Within r2SCAN meta-GGA, orthorhombic CoPd5Ge2Si (space group Amm2, orthorhombic) is found to have a volume of the unit cell (18 atoms) of 259.9 Å³.
Within r²SCAN+U, tetragonal Rb2NaMnF6 (space group I4/mmm, tetragonal) is found to have a unit cell volume of 300.8 Å³ and a number of atoms in the cell of 20.
Within HSE06 hybrid DFT, beta-ZrMo2O8 is found to have a unit cell volume of 576.4 Å³, a number of atoms in the cell of 44 and a volume per atom of 13.10 Å³.
tetragonal CsIBrF (space group I4/mmm, tetragonal) was studied in DFT-LDA, where its unit cell volume equals 523.6 Å³ and its number of formula units Z equals 4.
Within r²SCAN+rVV10, rhombohedral Ag3NO3S (space group R3c, rhombohedral) is found to have a volume of the unit cell (hexagonal axes, 48 atoms) of 659.5 Å³.
monoclinic Pd3RhTe8 (space group C2/m, monoclinic) was studied in r²SCAN+rVV10, where its volume of the conventional unit cell equals 586.1 Å³ and its number of formula units Z equals 2.
Within DFT (PBEsol), orthorhombic LiPbAlBi2 (space group Pmmm, orthorhombic) is found to have a unit cell volume of 157.2 Å³, a number of formula units Z of 1 and a volume per atom of 31.44 Å³.
Within PET-OMAD-S (machine-learned potential), rhombohedral SnSi7C8 (space group R3m, rhombohedral) is found to have a unit cell volume (hexagonal axes) of 528.1 Å³ and a number of formula units Z of 3.
Within HSE12s, tetragonal CsAuBr2 (space group P4/nmm, tetragonal) is found to have a conventional cell volume of 287.0 Å³ and a number of atoms in the cell of 8.
rhombohedral Al2Zr5N3 (space group R-3m, rhombohedral) was studied in r2SCAN meta-GGA, where its cell volume (hexagonal axes, Z = 3) equals 464.7 Å³.
cubic Ba2TiSnO6 (space group Fm-3m, cubic) was studied in DFT (PBEsol), where its unit cell volume equals 534.7 Å³, its number of atoms in the cell equals 40 and its volume per atom equals 13.37 Å³.
trigonal HfV3Pb2C2 (space group P3m1, trigonal) was studied in DFT (PBEsol), where its unit cell volume equals 118.6 Å³ and its number of atoms in the cell equals 8.